Computed values

Task: estimate the r2SCAN result for HfNbSi2As2 (P4mm).
Answer: cell volume V 101.3 Å³ and number of formula units Z 1

Q: What does r²SCAN+rVV10 give for RhSiSe (P2₁3)?
A: The cell volume (12 atoms) is 204.1 Å³.

Q: What does r2SCAN give for InAu2Sb (R-3m)?
A: The cell volume (hexagonal axes) is 274.4 Å³ and the number of formula units Z is 3.

Q: What does rVV10 give for C₁₄H₂₄Si₂ (C2/m)?
A: The volume of the unit cell (80 atoms) is 762.0 Å³ and the volume per atom is 9.525 Å³.

Q: What does r2SCAN give for Be₂Al₂O₅ (C2/c)?
A: The unit cell volume (Z = 4) is 286.6 Å³.

Task: estimate the SCAN result for zinc-blende SiGe (F-43m).
Answer: cell volume V (8 atoms) 169.0 Å³ and volume per atom 21.12 Å³

Q: What does r2SCAN give for PbHfS₃ (Pnma)?
A: The unit cell volume (20 atoms) is 485.8 Å³.

Task: estimate the HSE06 result for MgS (P6₃/mmc).
Answer: volume of the unit cell (Z = 2) 84.48 Å³

Q: What does r2SCAN give for La₄CoAu (C2/c)?
A: The unit-cell volume (24 atoms) is 745.7 Å³.

Task: estimate the r²SCAN+rVV10 result for Sr₇Y₂O₁₀ (R3̄m).
Answer: volume of the unit cell (hexagonal axes) 914.9 Å³ and number of formula units Z 3

Q: What does r2SCAN give for Mg3ZnSeS2Te (C2)?
A: The volume of the unit cell is 799.9 Å³, the number of formula units Z is 4 and the volume per atom is 25.00 Å³.

Task: estimate the r2SCAN result for ZrTi₅N₆ (C2/m).
Answer: volume of the conventional unit cell 238.8 Å³ and number of atoms in the cell 24